First-principles data

AlB2O6Sc (space group R-3)
functional: r²SCAN
static dielectric constant ε_0: 10.9

Ca2O4V (space group I-42d)
functional: r²SCAN+U and HSE06
static dielectric constant ε_0: 9.1

K3O3Sb (space group P2_13)
functional: r²SCAN
static dielectric constant ε_0: 7.0

3R-MoSeS (space group R3m)
functional: r²SCAN and r²SCAN+rVV10
static dielectric constant ε_0: 12.8

PtTiO4 (space group I41md)
functional: r²SCAN
static dielectric constant ε_0: 36.2

Al2Mg3O12Si3 (space group Ia-3d)
functional: r²SCAN
static dielectric constant ε_0: 13.1

Mg2P4SiSn (space group I-4)
functional: r²SCAN
static dielectric constant ε_0: 10.5

Sr4Se2BrCl3 (space group Cm)
functional: r²SCAN
static dielectric constant ε_0: 7.4

Bi2Sn3Te6 (space group R-3m)
functional: r²SCAN and r²SCAN+rVV10
static dielectric constant ε_0: 291.0

AuGaZr (space group F-43m)
functional: PBEsol
remark: doubtful
static dielectric constant ε_0: 25.1

ordered Sn0.75Si0.25O2 (space group P2/m)
functional: r²SCAN
static dielectric constant ε_0: 29.4

Al2HgS4 (space group I-4)
functional: r²SCAN
static dielectric constant ε_0: 9.9